1. ErInTe2 (R-3m, no. 166): r²SCAN+rVV10 unit cell volume (hexagonal axes, Z = 3) 393.8 Å³